First-principles data

| formula | symmetry | system | functional | remark | surface energy σ [J/m2] |
|---|---|---|---|---|---|
| CoPt8 | I4/mmm | (100) surface, ending in 3 Pt over CoPt2 | r²SCAN | - | 2.24 |
| Cs2TaF2Br4 | C2/m | (110)-oriented surface, 6.1 Å slab | SevenNet-0 (machine-learned potential) | - | 0.03 |
| V5As3 | I4/mcm | (100) surface, ending in V over As | r²SCAN | - | 1.52 |
| ZrAu2Ga | Fm-3m | (110)-oriented surface, 4.6 Å slab | HSE06 | doubtful: it includes the strain energy of another functional's geometry | 1.08 |
| YSbSi2As8Te6 | P-1 | (10-1)-oriented surface | r²SCAN | may be polar | 0.41 |
| SrSeO4 | I41/a | (112) surface | r²SCAN+rVV10 | - | 0.73 |
| Y2MgNi16 | R3m | (10-10)-oriented surface | r²SCAN | - | 2.10 |
| SrO2 | Pnma | (010)-oriented surface, outermost layer SrO2, subsurface SrO2 | r²SCAN | - | 0.74 |
| Na3TeF | Pm-3m | (210)-oriented surface | r²SCAN | - | 0.50 |
| Ra2P | I4/mmm | (110)-oriented surface | r²SCAN+D4 | - | 0.17 |
| Fe2Co2Al7 | C2/m | (010)-oriented surface, 3.7 Å slab | MS1 | doubtful: it includes the strain energy of another functional's geometry | 2.16 |
| NaTmW2O8 | P2/c | (010)-oriented surface | r²SCAN | - | 0.43 |